Computed values

orthorhombic Ag1 As1 O5 Ti1 in Pna2_1, orthorhombic was studied in r2SCAN+rVV10, where its shear modulus equals 39 GPa and its Young's modulus equals 97 GPa.
Dy on the Mg site (Dy_Mg) in brannerite-type magnesium metavanadate (in the growth that favours it most) was studied in r2SCAN with HSE06 band edges (remark: further charges may be stable), where its formation energy with Fermi level in mid gap equals 0.16 eV.
KSn2 in P63/mmc was studied in r²SCAN, where its states at the Fermi level per eV per atom of its element (Sn 5s) equals 0.080 and its states at the Fermi level per eV per atom of its element (Sn 5p) equals 0.46.
Within r2SCAN+rVV10 and HSE06, triclinic Ag1 P2 Se6 V1 in P1, triclinic (remark: signs depend on the cell's orientation) is found to have a piezoelectric stress coefficient (e11) of -0.06 C/m², a piezoelectric stress coefficient (e12) of -0.05 C/m², a piezoelectric stress coefficient (e13) of -0.01 C/m², a piezoelectric stress coefficient (e14) of 0.01 C/m², a piezoelectric stress coefficient (e15) of -0.02 C/m² and a piezoelectric stress coefficient (e16) of -0.13 C/m².
orthorhombic barium lanthanum oxide (BaLa2O4) in Cmcm, orthorhombic was studied in r²SCAN, where its mean phonon frequency (Ba) equals 97 cm-1, its mean phonon frequency (La) equals 133 cm-1 and its mean phonon frequency (O) equals 298 cm-1.
Positive charge carriers (holes) in trigonal Li3YBi2 intermetallic in P-3m1, trigonal was studied in HSE06+SOC, where its Seebeck coefficient at 900 K (doping 1e+18 per cm³) equals -23 μV/K, its Seebeck coefficient at 900 K (doping 1e+19 per cm³) equals -21 μV/K, its Seebeck coefficient at 900 K (doping 1e+20 per cm³) equals 1 μV/K and its Seebeck coefficient at 900 K (doping 1e+21 per cm³) equals 40 μV/K.
Within r²SCAN, tetragonal lanthanum iridium copper silicide (LaIrCuSi2) in I-4m2, tetragonal is found to have a formation energy of -0.8 eV/atom.
Within PBEsol, trigonal O8 P2 Sr1 Ti1 in P-3, trigonal is found to have a static dielectric constant of 27.
monoclinic Mg1 O6 Sr2 Te1 in C2/m, monoclinic was studied in LC-ωPBE+SOC, where its calculated smallest direct gap equals 10.25 eV.
orthorhombic Br8 O1 Pu2 in Immm, orthorhombic was studied in r2SCAN+rVV10, where its mean Bader basin volume (Pu) equals 17.8 Å³, its mean Bader basin volume (O) equals 15.4 Å³ and its mean Bader basin volume (Br) equals 38.4 Å³.
triclinic sodium uranium molybdenum oxide (Na6UMo4O18) in P-1, triclinic was studied in r²SCAN, where its mean Bader basin volume (Na) equals 9.0 Å³, its mean Bader basin volume (U) equals 14.2 Å³, its mean Bader basin volume (Mo) equals 11.0 Å³ and its mean Bader basin volume (O) equals 17.7 Å³.
The (001) face of tetragonal beryllium cadmium tin arsenide (BeCdSn2As4) in I-4, tetragonal (top layer a half layer of CdSn, then 2 As, from the bulk band edges) was studied in HSE06, where its surface ionization energy equals 4.4 eV.
monoclinic Sr3Zn7Ga4 intermetallic in C2/m, monoclinic was studied in r²SCAN, where its reflectance (450 nm) equals 60 %, its reflectance (550 nm) equals 64 %, its reflectance (633 nm) equals 66 % and its reflectance (650 nm) equals 66 %.
tetragonal Co3CuAl4 intermetallic in P4/mmm, tetragonal (+2.4% uniaxial strain along [100], other dimensions held) was studied in OFR2, where its density of states within about 0.2 eV of the Fermi level equals 0.433 states/eV per atom.
HgInS2 in R-3m was studied in r²SCAN, where its shear modulus equals 24 GPa and its Young's modulus equals 65 GPa.
Within PBEsol, Sb on the Ti site (Sb_Ti) in tetragonal barium zirconium titanium oxide (Ba2ZrTiO6) in P4mm, tetragonal (1 in 4) (remark: doubtful) is found to have a net spin moment of the cell of 0.355 μB and a largest spin moment on one atom of 0.133 μB.
Holes in CaBiGaB2O7 in Cmm2 was studied in r2SCAN+SOC, where its Seebeck coefficient at 900 K (doping 1e+18 per cm³) equals 798 μV/K, its Seebeck coefficient at 900 K (doping 1e+19 per cm³) equals 600 μV/K, its Seebeck coefficient at 900 K (doping 1e+20 per cm³) equals 402 μV/K and its Seebeck coefficient at 900 K (doping 1e+21 per cm³) equals 207 μV/K.
Within r2SCAN and r2SCAN+rVV10, orthorhombic barium gold tin selenide (BaAu2SnSe4) in I222, orthorhombic is found to have a largest Pockels coefficient of 5.02 pm/V, a largest n3r of 89.6 pm/V and a largest n3r over the permittivity along the field of 6.49 pm/V.
Within HSE06, M-fergusonite lutetium niobate is found to have an electronic permittivity of 4.30, a lowest optical vibration at Γ of 111 cm⁻¹ and a highest vibration at Γ, with the longitudinal shift of 862 cm⁻¹.
cubic TiCoPdSn intermetallic in F-43m, cubic was studied in r2SCAN+SOC, where its orbital moments (spins along [1 −1 1], Co) equals 0.054 μB and its orbital moments (spins along [110], Co) equals 0.057 μB.
A vacant As site (Va_As) in rhombohedral potassium silver arsenide (K3Ag3As2) in R-3m, rhombohedral was studied in r2SCAN+rVV10 with HSE06 band edges, where its zero phonon line (hole capture at charge 0) equals 1.49 eV, its relaxation energy (hole capture at charge 0) equals 0.18 eV, its mean phonon energy (hole capture at charge 0) equals 16 meV, its lower bound on the Huang Rhys factor (hole capture at charge 0) equals 11.1, its classical barrier to nonradiative capture (hole capture at charge 0) equals 2.41 eV and its emission peak if radiative (hole capture at charge 0) equals 1.31 eV.
Within HSE06, P on S's site in 6H-ZnS in P63mc (site 2b at 1/3 2/3 0.29) (remark: further charges may be stable) is found to have an emission width at 300 K (electron capture at charge 0) of 0.39 eV.
Within r2SCAN+rVV10 with HSE06 band edges, a La-on-Ge antisite (La_Ge) in hexagonal Cu1 Ge1 La3 Se7 in P6_3, hexagonal (in the growth that favours it most) is found to have a formation energy with Fermi level at valence band top (charge +1) of 2.29 eV and a formation energy with Fermi level at valence band top (charge -1) of 3.14 eV.
monoclinic lithium hexafluorozirconate in P2_1/c, monoclinic was studied in r²SCAN, where its elastic constant (C44) equals 23.6 GPa, its elastic constant (C55) equals 32.1 GPa, its elastic constant (C66) equals 25.3 GPa, its elastic constant (C15) equals -6.9 GPa, its elastic constant (C25) equals 2.1 GPa and its elastic constant (C35) equals 2.0 GPa.
Within HSE06+SOC, conduction-band electrons in rhombohedral barium zirconium titanium sulfide (Ba2ZrTiS6) in R-3m, rhombohedral is found to have a Seebeck coefficient at 300 K (doping 1e+18 per cm³) of -336 μV/K, a Seebeck coefficient at 300 K (doping 1e+19 per cm³) of -156 μV/K and a Seebeck coefficient at 300 K (doping 1e+20 per cm³) of -50 μV/K.
Fm-3m Rb2SnCl6(111) on Fm-3m PbS(111) was studied in r2SCAN+rVV10 with HSE06 band edges, where its valence offset (film less substrate) equals -3.64 eV.
cubic As1 F6 Fr2 Rb1 in Fm-3m, cubic was studied in r²SCAN, where its mean Bader basin volume (Fr) equals 40.3 Å³, its mean Bader basin volume (Rb) equals 23.8 Å³, its mean Bader basin volume (As) equals 10.8 Å³ and its mean Bader basin volume (F) equals 16.5 Å³.
hexagonal Cl1 H1 N1 Pr1 in P6_3mc, hexagonal was studied in HSE06 (remark: 4f levels left out), where its calculated least direct gap equals 4.95 eV.
monoclinic Ca1 P2 S6 in C2/c, monoclinic was studied in r²SCAN, where its rms displacement along one axis at 0 K (Ca) equals 0.063 Å, its rms displacement along one axis at 0 K (P) equals 0.050 Å and its rms displacement along one axis at 0 K (S) equals 0.061 Å.
Within r²SCAN, Mg2Zr3Au3 in P63/mcm is found to have a volume of 20 Å³/atom.
monoclinic Fe2Co5 intermetallic in C2/m, monoclinic was studied in r²SCAN, where its mean Bader basin volume (Fe) equals 10.7 Å³ and its mean Bader basin volume (Co) equals 11.4 Å³.
triclinic Bi1 Cu2 Ni6 Sb1 Sn4 in P1, triclinic was studied in HSE06, where its calculated band gap equals 0.0 eV.